DFT results

Calculations on HfZnN2 (P3m1, No. 156) with MS0 yield a heat of formation of -1.02 eV/atom.

With DFT-LDA, we obtain for MgH2 (Pnma) a ΔE relative to the rutile structure of 47.63 meV atom⁻¹.

Calculations on Ca8P5Cl (I-4, No. 82) (at 300 kelvin) with DFT (r2SCAN) yield a lattice thermal conductivity of 1.9 W m⁻¹ K⁻¹, a κ_lat without phonon-isotope scattering of 1.9 W m⁻¹ K⁻¹, a polycrystalline lattice thermal conductivity (100 nm grain size) of 1.6 W m⁻¹ K⁻¹, a lattice thermal diffusivity of 1.2 mm²/s, a volumetric heat capacity at constant volume of 1.61 MJ/(m³ K) and a heat-capacity-weighted relative anharmonic linewidth (% of phonon frequency) of 2.2.

Calculations on Ta4Ru5Ag (C2/m) with HISS yield a calculated energy band gap of 0.00 eV.